crystal	symmetry	functional	result
Cu4Pd3Ni	P4/mmm, tetragonal	r²SCAN	volume of the unit cell (Z = 1) 101.4 Å³
GaRh2CaSi	I4mm, tetragonal	r²SCAN	volume of the unit cell 173.6 Å³; number of atoms in the cell 10